First-principles data

r2SCAN gives Ba2CuWO6 (I4/mmm) a total magnetic moment per atom of 0.00 μB/atom.
r2SCAN gives RbMn2SbO (I4mm) a volume per atom of 23.0 Å^3/atom.
PBE gives NdMo2SiC (Cmcm) a K0 of 166 GPa.
HSE06+D3 gives WI4Br2 (C2/m) a volume per atom of 32.1 Å^3/atom.
PET-OMat-S+D3(BJ) (machine-learned potential) predicts that TiPdGe (F-43m) has a softest optical mode frequency at q = 0 (negative if unstable) of 214.6 cm-1, a lattice thermal conductivity (κxx + κyy + κzz)/3 at 300 K of 27.70 W/(m K) and a lattice thermal conductivity (κxx + κyy + κzz)/3 at 300 K with one isotope per element of 29.65 W/(m K).
HSE06 predicts that KHoW2O8 (C2/c) (remark: 4f moments left out) has a total magnetic moment per atom of 0.00 μB/atom.
PET-OMat-S (machine-learned potential) gives NiAs-type titanium monoantimonide (remark: without LO-TO splitting) a highest-frequency Γ mode without LO–TO splitting of 237 cm-1.
As measured, unstrained GeO2 (rutile type, P42/mnm) has a bulk modulus of 250 GPa. PBEsol gives rutile GeO2 (P42/mnm) (-1.2% biaxial strain in the (001) plane) a K0 of 253 GPa.
r2SCAN+rVV10 gives LiInBr4 (I-4) a theoretical density of 3.92 g/cm3, an energy above the convex hull of competing phases of 45 meV per atom and a crystal binding energy relative to isolated atoms of 2.90 eV per atom.
VASP (PBEsol with hybrid band edges) gives MoTe2, doped with 10^18.5 cm⁻³ Nb, grown at 800 °C with anion share 0.6 (remark: an upper limit) a log10 of the compensating charge concentration in cm⁻³ of 12.
PBEsol gives c-boron phosphide (+0.5% uniaxial strain along [111]) an E_strain of 0.294 meV per atom and a uniaxial tensile stress (negative in compression) of 2.037 GPa.
PBEsol gives AlPSe4 (I-4) a me* of 0.53 m₀.
r2SCAN+SOC predicts that tetragonal YC2 (I4/mmm) (at 3 GPa) has a N(E) within ~0.2 eV of EF of 0.239 states/eV per atom and a Fermi velocity averaged over the Fermi surface of 9.774 10⁵ m/s.
r2SCAN gives strontium digallide (P6/mmm) an in-plane ρ0 × λ (⊥ c) of 17.23 10⁻¹⁶ Ω m² and an out-of-plane (c-axis) ρλ product of 38.69 10⁻¹⁶ Ω m².
r2SCAN predicts that CsRbNb2O6 (R3m) has a total magnetic moment per atom of 0.00 μB/atom.
r2SCAN gives Ba5Al5Pb (P-6m2) a theoretical density of 4.74 g/cm3, an energy above the convex hull of competing phases of -17 meV per atom, a crystal binding energy relative to isolated atoms of 3.25 eV per atom and an electronic DOS g(EF) of 0.33 per eV per atom.
In the lab, unstrained NbN (WC type, P-6m2) shows a = 2.95, c = 2.772 Å (N-deficient, NbN0.80-NbN0.90). In the lab, unstrained NbN (fcc, Fm-3m) shows a density of 8.47 g/cm³. PBEsol gives WC-type niobium nitride (+1% biaxial strain in the (11-20) plane) a lattice parameter a of 2.953 Å, a c lattice constant of 2.885 Å, a theoretical density of 8.214 g/cm3, a ⟨dNN⟩ of 2.224 Å, a shortest N–X distance (X in the first shell) of 2.224 Å and a maximum first-shell bond length around nitrogen of 2.236 Å.
r2SCAN+U gives Li2FeSiO4 (I-42m) a theoretical density of 3.27 g/cm3 and an energy above the convex hull of competing phases of 14 meV per atom.
r2SCAN gives Rb2MgSnO4 (P2/m) a ΔHf of -1.97 eV per atom.
r2SCAN predicts that LaYSe4 (P4mm) has a largest minus smallest plasma energy calculated with r2SCAN of 6.14 eV.
HSE06 predicts that titanium oxyfluoride (Cmcm) has a theoretical minimum direct band gap of 4.16 eV.
r2SCAN+rVV10 gives Fe2SbSe4Cl (C2/c) a volume per atom of 24.8 Å^3/atom.
r2SCAN gives C15 ZrZn2 (Fd-3m) (remark: doubtful) an electron-phonon coupling strength λ of 0.961 and an electron mean free path at 300 K of 1.462 nm.
PBEsol predicts that Zr2MoRu (Fm-3m) has a ρ(300 K) for 8 nm × 8 nm wire of 19.9 μΩ cm.